First-principles data

With DFT-r2SCAN, we obtain for CuNiLaSi<sub>2</sub> [P4/nmm] a shear modulus of 73.5 GPa, a Young's modulus of 184 GPa, a Poisson ratio of 0.25, a density of 6.39 g/cm³, a hydrostatic bulk modulus of 123 GPa and a universal anisotropy index of 0.39.

Calculations on IrCa<sub>2</sub>SrO<sub>6</sub> [P2<sub>1</sub>/c] with DFT-r2SCAN yield a shear modulus of 54.4 GPa, a Young's modulus of 140 GPa, a Poisson ratio of 0.29, a density of 5.55 g/cm³, a hydrostatic bulk modulus of 107 GPa and a universal anisotropy index of 0.22.

With DFT-r2SCAN, we obtain for Zn<sub>6</sub>Au<sub>6</sub>Hf [P6/mmm] a shear modulus of 38.5 GPa, a Young's modulus of 104 GPa, a Poisson ratio of 0.35, a density of 13.9 g/cm³, a hydrostatic bulk modulus of 117 GPa and a universal anisotropy index of 0.58.

Calculations on YAgZn [C2/m] with DFT-r2SCAN yield a shear modulus of 21.8 GPa, a Young's modulus of 59.6 GPa, a Poisson ratio of 0.37, a density of 6.97 g/cm³, a hydrostatic bulk modulus of 75.6 GPa and a universal anisotropy index of 0.80.

With r²SCAN+U, we obtain for IrCoAcO<sub>6</sub> [P312] a shear modulus of 50.8 GPa, a Young's modulus of 137 GPa, a Poisson ratio of 0.35, a density of 7.93 g/cm³, a hydrostatic bulk modulus of 146 GPa and a universal anisotropy index of 1.1.

Calculations on PbS<sub>2</sub>C<sub>2</sub>N<sub>2</sub> [C2/c] with r²SCAN+rVV10 yield a shear modulus of 16.2 GPa, a Young's modulus of 41.9 GPa, a Poisson ratio of 0.29, a density of 4.18 g/cm³, a hydrostatic bulk modulus of 30.1 GPa and a universal anisotropy index of 0.96. As measured, it has a density of 3.82 g/cm³ (298 K).

With r²SCAN+rVV10, we obtain for KMnHTe [Cmcm] a shear modulus of 14 GPa and a Young's modulus of 33 GPa.

With r²SCAN+rVV10, we obtain for MgBaS<sub>2</sub> [Pnma] a shear modulus of 23.5 GPa, a Young's modulus of 60.5 GPa, a Poisson ratio of 0.29, a density of 3.60 g/cm³, a hydrostatic bulk modulus of 46.3 GPa and a universal anisotropy index of 1.5.

With r²SCAN+rVV10, we obtain for TmOI [P4/nmm] a shear modulus of 27.3 GPa, a Young's modulus of 66.7 GPa, a Poisson ratio of 0.22, a density of 7.63 g/cm³, a hydrostatic bulk modulus of 29.7 GPa and a universal anisotropy index of 4.0.

With DFT-r2SCAN, we obtain for Sr2MgGa2As4 [C2/m] a shear modulus of 26.3 GPa, a Young's modulus of 67.1 GPa, a Poisson ratio of 0.28, a density of 4.90 g/cm³, a hydrostatic bulk modulus of 49.7 GPa and a universal anisotropy index of 0.58.

Calculations on C12H14N2O3S [P-1] with r²SCAN+rVV10 yield a shear modulus of 5.5 GPa, a Young's modulus of 14.6 GPa, a Poisson ratio of 0.32, a density of 1.51 g/cm³, a hydrostatic bulk modulus of 12.4 GPa and a universal anisotropy index of 5.2.

With DFT-r2SCAN, we obtain for AuIrNb<sub>6</sub> [Pm-3] a shear modulus of 91.8 GPa, a Young's modulus of 241 GPa, a Poisson ratio of 0.31, a density of 11.3 g/cm³, a hydrostatic bulk modulus of 214 GPa and a universal anisotropy index of 0.64.